Compound	Space group	Theory	Result
BaGa2O4	Fd-3m	MACE-MPA-0 (machine-learned potential)	bulk elastic modulus 122 GPa
barium platinum copper antimonide BaPtCuSb2	P4/nmm	r²SCAN	interband imaginary permittivity ε″ at 0.5 eV 41; interband imaginary permittivity ε″ at 0.75 eV 32; interband imaginary permittivity ε″ at 1 eV 23; interband imaginary permittivity ε″ at 1.25 eV 16; interband imaginary permittivity ε″ at 1.5 eV 14; interband imaginary permittivity ε″ at 2 eV 8.2